Simulation summary

At the r²SCAN level, TaCa₆O₈ in I4/mmm shows a cell length a of 6.706 angstrom and a length of lattice vector c of 9.482 angstrom.

According to PBE+D3, chalcopyrite copper aluminum disulfide has a cell length a of 5.266 angstrom and a length of lattice vector c of 10.442 angstrom. Experiment gives it a = 5.32, c = 10.43 Å (chalcopyrite, 298 K).

At the r²SCAN level, Sn3CuAg2 in R-3c shows a cell length a of 7.469 angstrom, a length of lattice vector c of 16.13 angstrom, a crystal density of 8.122 g/cm3 and an average nearest-neighbor distance of 2.727 angstrom.

At the r²SCAN level, Ti5CuNi2 in I4/mmm shows a cell length a of 6.091 angstrom, a length of lattice vector c of 6.155 angstrom, a crystal density of 6.114 g/cm3 and an average nearest-neighbor distance of 2.647 angstrom.